Calculated properties

Compound	Space group	Method	Result
Li$_2$SrNpCl$_8$ (lithium strontium neptunium chloride)	P2/m	r²SCAN+U	cell volume V 328.1 Å³; number of atoms in the cell 12
Tl$_3$VS$_4$ (thallium vanadium sulfide)	I$\bar{4}$3m	r2SCAN meta-GGA	cell volume V (16 atoms) 438.4 Å³
Ni3(BO3)2	Pnnm	r²SCANh	cell volume V 198.2 Å³; number of formula units Z 2
YAuSe$_2$ (yttrium gold selenide)	C2/m	r2SCAN meta-GGA	cell volume V (8 atoms) 242.7 Å³
intermetallic CsK$_2$	P6$_3$/mmc	DFT (PBE)	cell volume V (12 atoms) 1061 Å³
CaZnTe$_2$ (calcium zinc telluride)	R$\bar{3}$m	vdW-DF-cx	cell volume V (hexagonal axes) 333.7 Å³; number of atoms in the cell 12
SnO$_2$ (tin oxide)	P6$_3$/mmc	AM05	cell volume V 346.0 Å³; number of atoms in the cell 12; volume per atom 28.83 Å³
intermetallic LaPdSn$_2$	Cmcm	DFT (PBEsol)	cell volume V 394.1 Å³; number of formula units Z 4